Simulation summary

Task: estimate the PBEsol result for Co2Ge3Si (space group Aem2, No. 39).
Answer: unit-cell volume 325.5 Å³, number of atoms in the cell 24 and volume per atom 13.56 Å³

Q: What does rev-vdW-DF2 give for AlBP2 (space group Pmn21)?
A: The unit-cell volume (8 atoms) is 126.7 Å³.

Q: What does r2SCAN give for cobalt copper germanide (CoCu49Ge6) (space group Pmm2, No. 25)?
A: The unit-cell volume is 659.7 Å³ and the number of formula units Z is 1.

Q: What does HSE06 give for hafnium osmium palladium phosphide (Hf2OsPdP2) (space group P-4m2, No. 115)?
A: The unit-cell volume is 105.8 Å³, the number of formula units Z is 1 and the volume per atom is 17.63 Å³.

Task: estimate the PBEsol+D3(BJ)-ATM+SOC result for fcc Rn.
Answer: unit-cell volume (4 atoms) 225.4 Å³

Task: estimate the r2SCAN result for InOF (indium oxyfluoride) (space group Pbcm, No. 57).
Answer: unit-cell volume 150.7 Å³ and number of atoms in the cell 12

Task: estimate the r2SCAN result for intermetallic Mo2IrPd (space group Pmm2, No. 25).
Answer: unit-cell volume 59.28 Å³ and number of atoms in the cell 4

Q: What does SevenNet-0 (machine-learned potential) give for WV2CrN4 (space group P-3m1)?
A: The unit-cell volume is 73.15 Å³, the number of formula units Z is 1 and the volume per atom is 9.144 Å³.